Simulation summary

Compound; Space group; Theory; Result
Li3Y2InF12; I41/a; DFT (r2SCAN); volume of the unit cell (72 atoms) 833.8 Å³
AlAu2Y3; P4/mmm; DFT-PBEsol; unit cell volume (6 atoms) 135.3 Å³